DFT results

Crystal, Symmetry, Theory, Result
tetragonal HfTiAg2Ge4, P4mm, r2SCAN meta-GGA, interband contribution to ε2 at 3 eV 16; interband contribution to ε2 at 5 eV 10
tetragonal LaSc2Pd, P4/mmm, r2SCAN meta-GGA, interband contribution to ε2 at 3 eV 8.2; interband contribution to ε2 at 5 eV 9.2
tetragonal Ca2Pt3InAl4, P-4m2, r2SCAN meta-GGA, interband contribution to ε2 at 0.5 eV 63; interband contribution to ε2 at 0.75 eV 40; interband contribution to ε2 at 1 eV 35; interband contribution to ε2 at 1.25 eV 26; interband contribution to ε2 at 1.5 eV 20; interband contribution to ε2 at 2 eV 14
rhombohedral IrPt, R-3m, r2SCAN meta-GGA, interband contribution to ε2 at 0.5 eV 168; interband contribution to ε2 at 0.75 eV 124; interband contribution to ε2 at 1 eV 89; interband contribution to ε2 at 1.25 eV 50; interband contribution to ε2 at 1.5 eV 35; interband contribution to ε2 at 2 eV 26
monoclinic Au8Zn2Ga, C2/m, r2SCAN meta-GGA, interband contribution to ε2 at 0.5 eV 108; interband contribution to ε2 at 0.75 eV 64; interband contribution to ε2 at 1 eV 40; interband contribution to ε2 at 1.25 eV 24; interband contribution to ε2 at 1.5 eV 18; interband contribution to ε2 at 2 eV 13
tetragonal SrRu4Ge6, I-42m, r2SCAN meta-GGA, interband contribution to ε2 at 0.5 eV 63; interband contribution to ε2 at 0.75 eV 25; interband contribution to ε2 at 1 eV 13; interband contribution to ε2 at 1.25 eV 15; interband contribution to ε2 at 1.5 eV 16; interband contribution to ε2 at 2 eV 13
hexagonal Zr3Mn2In3, P-62m, r2SCAN meta-GGA, interband contribution to ε2 at 0.5 eV 46; interband contribution to ε2 at 0.75 eV 45; interband contribution to ε2 at 1 eV 39; interband contribution to ε2 at 1.25 eV 28; interband contribution to ε2 at 1.5 eV 30; interband contribution to ε2 at 2 eV 17
tetragonal SrMg2CoGa, P4/mmm, r2SCAN meta-GGA, interband contribution to ε2 at 0.5 eV 18; interband contribution to ε2 at 0.75 eV 11; interband contribution to ε2 at 1 eV 19; interband contribution to ε2 at 1.25 eV 20; interband contribution to ε2 at 1.5 eV 20; interband contribution to ε2 at 2 eV 19
orthorhombic Ti6NiC4, Cmcm, r2SCAN meta-GGA, interband contribution to ε2 at 0.5 eV 68; interband contribution to ε2 at 0.75 eV 44; interband contribution to ε2 at 1 eV 37; interband contribution to ε2 at 1.25 eV 30; interband contribution to ε2 at 1.5 eV 18; interband contribution to ε2 at 2 eV 15
orthorhombic Zr5Al, Cmmm, r2SCAN meta-GGA, interband contribution to ε2 at 0.5 eV 79; interband contribution to ε2 at 0.75 eV 61; interband contribution to ε2 at 1 eV 54; interband contribution to ε2 at 1.25 eV 43; interband contribution to ε2 at 1.5 eV 34; interband contribution to ε2 at 2 eV 22
TiV3C, Pnma, r2SCAN meta-GGA, interband contribution to ε2 at 3 eV 22; interband contribution to ε2 at 5 eV 10
monoclinic Zr2Cu, C2/m, r2SCAN meta-GGA, interband contribution to ε2 at 3 eV 13; interband contribution to ε2 at 5 eV 8.0
tetragonal TbFe2Ge2, I4/mmm, r2SCAN meta-GGA, interband contribution to ε2 at 3 eV 10; interband contribution to ε2 at 5 eV 9.4
tetragonal Sr2Ir4GeSb3, P-4m2, r2SCAN meta-GGA, interband contribution to ε2 at 3 eV 7.1; interband contribution to ε2 at 5 eV 6.5
hexagonal Sc4GeC2As, P-6m2, r2SCAN meta-GGA, interband contribution to ε2 at 3 eV 8.4; interband contribution to ε2 at 5 eV 7.9
orthorhombic LaRhBi, Pnma, r2SCAN meta-GGA, interband contribution to ε2 at 0.5 eV 28; interband contribution to ε2 at 0.75 eV 21; interband contribution to ε2 at 1 eV 15; interband contribution to ε2 at 1.25 eV 14; interband contribution to ε2 at 1.5 eV 15; interband contribution to ε2 at 2 eV 13
tetragonal Y2RhIr, P4/mmm, r2SCAN meta-GGA, interband contribution to ε2 at 0.5 eV 115; interband contribution to ε2 at 0.75 eV 70; interband contribution to ε2 at 1 eV 42; interband contribution to ε2 at 1.25 eV 26; interband contribution to ε2 at 1.5 eV 18; interband contribution to ε2 at 2 eV 9.4
hexagonal YPd3Al2, P63/mmc, r2SCAN meta-GGA, interband contribution to ε2 at 0.5 eV 81; interband contribution to ε2 at 0.75 eV 54; interband contribution to ε2 at 1 eV 26; interband contribution to ε2 at 1.25 eV 16; interband contribution to ε2 at 1.5 eV 9.5; interband contribution to ε2 at 2 eV 7.5
CrFe6Ge, Pm-3, r2SCAN meta-GGA, interband contribution to ε2 at 3 eV 16; interband contribution to ε2 at 5 eV 7.6
hexagonal HfPdAs, P-62m, r2SCAN meta-GGA, interband contribution to ε2 at 0.5 eV 64; interband contribution to ε2 at 0.75 eV 24; interband contribution to ε2 at 1 eV 19; interband contribution to ε2 at 1.25 eV 21; interband contribution to ε2 at 1.5 eV 23; interband contribution to ε2 at 2 eV 15
tetragonal BaZn2Ga6, P4/mmm, r2SCAN meta-GGA, interband contribution to ε2 at 0.5 eV 106; interband contribution to ε2 at 0.75 eV 59; interband contribution to ε2 at 1 eV 39; interband contribution to ε2 at 1.25 eV 30; interband contribution to ε2 at 1.5 eV 24; interband contribution to ε2 at 2 eV 29
orthorhombic Hf4PtZn3, Pmm2, r2SCAN meta-GGA, interband contribution to ε2 at 3 eV 8.5; interband contribution to ε2 at 5 eV 9.6
rhombohedral Nb2PTe2, R-3m, r2SCAN+rVV10, interband contribution to ε2 at 3 eV 17; interband contribution to ε2 at 5 eV 5.1
Pt3Cd, Pm-3m, r2SCAN meta-GGA, interband contribution to ε2 at 3 eV 12; interband contribution to ε2 at 5 eV 5.3
tetragonal BaIrSnGe2, I4mm, r2SCAN meta-GGA, interband contribution to ε2 at 3 eV 11; interband contribution to ε2 at 5 eV 7.8
trigonal Cd2OS, P3m1, r2SCAN meta-GGA, interband contribution to ε2 at 0.5 eV 1.9; interband contribution to ε2 at 0.75 eV 1.4; interband contribution to ε2 at 1 eV 1.5; interband contribution to ε2 at 1.25 eV 1.6; interband contribution to ε2 at 1.5 eV 1.5; interband contribution to ε2 at 2 eV 1.7
hexagonal Mg3Al5, P63/mmc, r2SCAN meta-GGA, interband contribution to ε2 at 0.5 eV 180; interband contribution to ε2 at 0.75 eV 155; interband contribution to ε2 at 1 eV 111; interband contribution to ε2 at 1.25 eV 81; interband contribution to ε2 at 1.5 eV 48; interband contribution to ε2 at 2 eV 24
tetragonal Ta2Ga, I4/mcm, r2SCAN meta-GGA, interband contribution to ε2 at 0.5 eV 37; interband contribution to ε2 at 0.75 eV 25; interband contribution to ε2 at 1 eV 25; interband contribution to ε2 at 1.25 eV 23; interband contribution to ε2 at 1.5 eV 21; interband contribution to ε2 at 2 eV 23
Nb12IrPt3, Pmmm, r2SCAN meta-GGA, interband contribution to ε2 at 3 eV 18; interband contribution to ε2 at 5 eV 12
tetragonal Ag2MgAlTe4, I-4, r2SCAN+rVV10, interband contribution to ε2 at 3 eV 2.3; interband contribution to ε2 at 5 eV 9.7
Zr3GaAl3, C2/m, r2SCAN meta-GGA, interband contribution to ε2 at 3 eV 14; interband contribution to ε2 at 5 eV 12
CuZr4Se8, F-43m, r2SCAN meta-GGA, interband contribution to ε2 at 3 eV 5.7; interband contribution to ε2 at 5 eV 8.6